Computed values

PBEsol+DMFT at 600 K, paramagnetic run on H1 O2 Ra1 V1 in Cmcm, no. 63, double counting: following, kelvin: 600 finished: DMFT gap in the paramagnetic phase = 0.0 eV, effective mass enhancement from dynamical mean-field theory = 3.1, γ per formula unit (DMFT) = 23.8 mJ/(mol K²), DMFT long-time local moment along one axis in the paramagnetic state, maximum over sites = 1.2 μ_B, maximum DMFT instantaneous local moment √⟨m_z²⟩ = 1.93 μ_B
PBEsol+DMFT at 600 K, paramagnetic run on VO in P63/mmc, double counting: following, kelvin: 600 finished: DMFT gap in the paramagnetic phase = 1.3 eV, DMFT long-time local moment along one axis in the paramagnetic state, maximum over sites = 2.8 μ_B, maximum DMFT instantaneous local moment √⟨m_z²⟩ = 2.88 μ_B
PBEsol+DMFT at 600 K with a fixed double counting, paramagnetic run on γ′-TiCo3, double counting: fixed, kelvin: 600 finished: DMFT gap in the paramagnetic phase = 0.0 eV, effective mass enhancement from dynamical mean-field theory = 1.6, γ per formula unit (DMFT) = 23.0 mJ/(mol K²), DMFT long-time local moment along one axis in the paramagnetic state, maximum over sites = 0.3 μ_B, maximum DMFT instantaneous local moment √⟨m_z²⟩ = 1.48 μ_B
PBEsol+DMFT at 600 K with a fixed double counting, paramagnetic run on TaCo2RhH in P4/mmm, double counting: fixed, kelvin: 600 finished: DMFT gap in the paramagnetic phase = 0.0 eV, effective mass enhancement from dynamical mean-field theory = 1.5, γ per formula unit (DMFT) = 16.7 mJ/(mol K²), DMFT long-time local moment along one axis in the paramagnetic state, maximum over sites = 0.3 μ_B, maximum DMFT instantaneous local moment √⟨m_z²⟩ = 1.43 μ_B
PBEsol+DMFT at 600 K, paramagnetic run on Mo1 N1 in Pnma, no. 62, double counting: following, kelvin: 600 finished: DMFT gap in the paramagnetic phase = 0.0 eV, effective mass enhancement from dynamical mean-field theory = 1.1, γ per formula unit (DMFT) = 2.0 mJ/(mol K²), DMFT long-time local moment along one axis in the paramagnetic state, maximum over sites = 0.1 μ_B, maximum DMFT instantaneous local moment √⟨m_z²⟩ = 1.65 μ_B [experiment: Mo1 N1 (phase not stated): band gap 0 eV (a metal, no gap)]
PBEsol+DMFT at 600 K with J = 0.4 eV and a fixed double counting, paramagnetic run on B1 Fe4 in P4/mbm, no. 127, j: 0.4, double counting: fixed, kelvin: 600 finished: DMFT gap in the paramagnetic phase = 0.0 eV, DMFT long-time local moment along one axis in the paramagnetic state, maximum over sites = 1.4 μ_B, maximum DMFT instantaneous local moment √⟨m_z²⟩ = 2.03 μ_B
PBEsol+DMFT at 600 K with a fixed double counting, paramagnetic run on Ni16 Si7 Y6 in Fm-3m, no. 225 finished: DMFT gap in the paramagnetic phase = 0.0 eV, effective mass enhancement from dynamical mean-field theory = 1.3, γ per formula unit (DMFT) = 64.7 mJ/(mol K²), maximum DMFT instantaneous local moment √⟨m_z²⟩ = 1.00 μ_B, DMFT long-time local moment along one axis in the paramagnetic state, maximum over sites = 0.1 μ_B
PBEsol+DMFT at 600 K with a fixed double counting, paramagnetic run on Ca1 Fe1 Si1 in P4/nmm, no. 129, double counting: fixed, kelvin: 600 finished: DMFT gap in the paramagnetic phase = 0.0 eV, effective mass enhancement from dynamical mean-field theory = 1.8, γ per formula unit (DMFT) = 11.8 mJ/(mol K²), DMFT long-time local moment along one axis in the paramagnetic state, maximum over sites = 0.8 μ_B, maximum DMFT instantaneous local moment √⟨m_z²⟩ = 1.93 μ_B
PBEsol+DMFT at 600 K with a fixed double counting, paramagnetic run on Fe3PdN in Pm-3m, double counting: fixed, kelvin: 600 finished: DMFT gap in the paramagnetic phase = 0.0 eV, effective mass enhancement from dynamical mean-field theory = 4.7, γ per formula unit (DMFT) = 120.6 mJ/(mol K²), DMFT long-time local moment along one axis in the paramagnetic state, maximum over sites = 2.1 μ_B, maximum DMFT instantaneous local moment √⟨m_z²⟩ = 2.55 μ_B
PBEsol+DMFT at 600 K with a fixed double counting, paramagnetic run on Ni2 Pd1 Se2 in I4/mmm, no. 139 finished: DMFT gap in the paramagnetic phase = 0.0 eV, effective mass enhancement from dynamical mean-field theory = 1.5, γ per formula unit (DMFT) = 12.5 mJ/(mol K²), maximum DMFT instantaneous local moment √⟨m_z²⟩ = 1.05 μ_B, DMFT long-time local moment along one axis in the paramagnetic state, maximum over sites = 0.2 μ_B
PBEsol+DMFT at 600 K with a fixed double counting, paramagnetic run on Ni2 Sn1 Ti2 in P42/mnm, no. 136 finished: DMFT gap in the paramagnetic phase = 0.0 eV, effective mass enhancement from dynamical mean-field theory = 1.2, γ per formula unit (DMFT) = 8.3 mJ/(mol K²), maximum DMFT instantaneous local moment √⟨m_z²⟩ = 1.64 μ_B, DMFT long-time local moment along one axis in the paramagnetic state, maximum over sites = 0.1 μ_B
PBEsol+DMFT at 600 K with a fixed double counting, paramagnetic run on Fe1 Nb1 Rh2 in P4/mmm, no. 123, double counting: fixed, kelvin: 600 finished: DMFT gap in the paramagnetic phase = 0.0 eV, DMFT long-time local moment along one axis in the paramagnetic state, maximum over sites = 2.7 μ_B, maximum DMFT instantaneous local moment √⟨m_z²⟩ = 2.89 μ_B